BaV2O4(SeO3)2·H2O (P2_1/c) was studied in DFT-r2SCAN, where its conventional cell volume (Z = 4) equals 1000 Å³.
Within DFT-PBEsol, MnNbZn4 (F-43m) is found to have a conventional cell volume of 330.5 Å³ and a number of atoms in the cell of 24.